Computed values

Calculations on orthorhombic SrCuO2 (Cmcm) (+2% uniaxial strain along [010]) with DFT-PBEsol (remark: doubtful) yield a ΔE vs. the undeformed cell of 2.303 meV per atom and an applied uniaxial stress (σ > 0 for tension) of 2.847 GPa.